Calculated properties

K2TeS2 in Imm2 by r²SCAN+rVV10 -> cell volume V 284.4 Å³, number of formula units Z 2
PtRu in R-3m by DFT-LDA -> volume of the conventional unit cell (hexagonal axes) 83.56 Å³, number of atoms in the cell 6
CoGa15Bi8P8 in C2 by r²SCAN+rVV10 -> volume of the conventional unit cell (64 atoms) 1584 Å³
KSeO2Cl in P2_1/m by r2SCAN meta-GGA -> volume of the conventional unit cell (Z = 2) 223.9 Å³, volume per atom 22.39 Å³
AgBiS in P1 by BEEF-vdW -> volume of the unit cell 167.5 Å³, number of formula units Z 2
Mo3WO12 in Cm by r2SCAN meta-GGA -> cell volume 451.0 Å³, number of formula units Z 2
LaZn3Ge in Fmm2 by MACE-MPA-0 (machine-learned potential) -> volume of the unit cell 398.0 Å³, number of atoms in the cell 20
HfGeTe4 in Cmc21 by HSE06+D3 -> unit cell volume 651.6 Å³, number of atoms in the cell 24
Cu2ZnMn3O8 in P4332 by r²SCAN+U -> unit cell volume 575.7 Å³, number of formula units Z 4, volume per atom 10.28 Å³
Ba2TaIrO6 in P4/mmm by r2SCAN meta-GGA -> cell volume 135.6 Å³, number of formula units Z 1, volume per atom 13.56 Å³
Ti3Zn2Cd in Cmmm by MACE-MPA-0 (machine-learned potential) -> unit cell volume 199.3 Å³, number of atoms in the cell 12
In5AlP4Sb2 in P3m1 by HSE06 hybrid DFT -> unit cell volume (Z = 1) 331.9 Å³